DFT results

Ba2In2Al (C2/m) by DFT-r2SCAN (remark: metallic, and in good metals electrons carry most of the heat) => bulk over shear modulus 1.91, longitudinal sound speed 3.13 km/s, transverse sound speed 1.74 km/s, mean sound speed 1.94 km/s, Debye temperature 176 K, minimum lattice thermal conductivity 0.34 W/(m K)
RuIr (P4/mmm) by DFT (LDA) => density of states within about 0.2 eV of the Fermi level 0.875 states/eV per atom, mean Fermi velocity 7.241 10⁵ m/s, shear modulus (Hill average) 251.2 GPa, Young's modulus (Hill average) 620.6 GPa, elastic constant C11 765.8 GPa, elastic constant C12 148.8 GPa
Ag3(HSeO4)(SeO4) (P1) by DFT-r2SCAN => shear modulus 10 GPa, Young's modulus 26 GPa
Ca7Nb8VF48 (P-1) by DFT-r2SCAN => volume 17.1 Å³/atom